Formula & Symmetry & Method & Remark & Magnetic moment per formula unit [μB] \\
\hline
TlGaO$_{2}$ & Ima2 & r²SCAN & - & 0.00 \\
Ru5Ir & P-62m & r²SCAN & - & 0.00 \\
θ-TaN & P-6m2 & GGA-PBEsol & - & 0.00 \\
ScFe$_{2}$P & Fm$\bar{3}$m & r²SCAN+rVV10 & - & 0.00 \\
YSc2PuO8 & Cmmm & r²SCAN & - & 0.00 \\
Ni3Si2 & Cmcm & r²SCAN & - & 0.00 \\
ZnAlAsTe & R3m & r²SCAN & - & 0.00 \\
La$_{2}$Rh$_{2}$In & P4/mbm & r²SCAN+rVV10 & - & 0.00 \\
Ni$_{3}$PtO$_{6}$ & P2$_{1}$/c & r²SCAN+U & - & 4.0 \\
NaAu$_{4}$In$_{2}$ & I4/mmm & r²SCAN & - & 0.00 \\
YVF$_{6}$ & Fm$\bar{3}$m & r²SCAN+U & - & 2.0 \\
U$_{2}$Pt$_{2}$In & P4$_{2}$/mnm & GGA-PBEsol & another spin order may be lower & 3.10 \\